DFT results

ScAlTiO5 (P21/c) by PET-MAD, harmonic, on a structure that the potential relaxed and DFT didn't → minimum optical mode frequency at Γ from a machine-learning force field (MLFF, imaginary modes negative) 140 cm⁻¹, highest Γ-point phonon frequency without LO-TO splitting (machine-learning potential) 823 cm⁻¹, phonon ω_min over cell-doubling q (ML potential, < 0 if imaginary) 82 cm⁻¹, most negative phonon frequency (MLIP, 0 if no imaginary modes) 0 cm⁻¹, highest phonon frequency from a machine-learned interatomic potential 895 cm⁻¹, mean phonon frequency ⟨ω⟩ (MLIP) 411 cm⁻¹
Ba2Pd7 (R-3m) by a learned potential, harmonic, on a structure that the potential relaxed and DFT didn't → minimum optical mode frequency at Γ from a machine-learning force field (MLFF, imaginary modes negative) 47 cm⁻¹, highest Γ-point phonon frequency without LO-TO splitting (machine-learning potential) 247 cm⁻¹, phonon ω_min over cell-doubling q (ML potential, < 0 if imaginary) 22 cm⁻¹, most negative phonon frequency (MLIP, 0 if no imaginary modes) 0 cm⁻¹, highest phonon frequency from a machine-learned interatomic potential 247 cm⁻¹, mean phonon frequency ⟨ω⟩ (MLIP) 119 cm⁻¹
Ru2IrO7 (Pnma) by PET-OMat, harmonic, on a structure that the potential relaxed and DFT didn't → minimum optical mode frequency at Γ from a machine-learning force field (MLFF, imaginary modes negative) 44 cm⁻¹, highest Γ-point phonon frequency without LO-TO splitting (machine-learning potential) 734 cm⁻¹, phonon ω_min over cell-doubling q (ML potential, < 0 if imaginary) 27 cm⁻¹, most negative phonon frequency (MLIP, 0 if no imaginary modes) 0 cm⁻¹, highest phonon frequency from a machine-learned interatomic potential 737 cm⁻¹, mean phonon frequency ⟨ω⟩ (MLIP) 389 cm⁻¹
Tl2Ti2O7 (C2/m) by a learned potential, harmonic, on a structure that the potential relaxed and DFT didn't → minimum optical mode frequency at Γ from a machine-learning force field (MLFF, imaginary modes negative) 78 cm⁻¹, highest Γ-point phonon frequency without LO-TO splitting (machine-learning potential) 858 cm⁻¹, phonon ω_min over cell-doubling q (ML potential, < 0 if imaginary) 38 cm⁻¹, most negative phonon frequency (MLIP, 0 if no imaginary modes) 0 cm⁻¹, highest phonon frequency from a machine-learned interatomic potential 957 cm⁻¹, mean phonon frequency ⟨ω⟩ (MLIP) 341 cm⁻¹
Bi2RuO5 (Immm) by PET-OMat, harmonic, on a structure that the potential relaxed and DFT didn't → minimum optical mode frequency at Γ from a machine-learning force field (MLFF, imaginary modes negative) 71 cm⁻¹, highest Γ-point phonon frequency without LO-TO splitting (machine-learning potential) 649 cm⁻¹, phonon ω_min over cell-doubling q (ML potential, < 0 if imaginary) 42 cm⁻¹, most negative phonon frequency (MLIP, 0 if no imaginary modes) 0 cm⁻¹, highest phonon frequency from a machine-learned interatomic potential 742 cm⁻¹, mean phonon frequency ⟨ω⟩ (MLIP) 302 cm⁻¹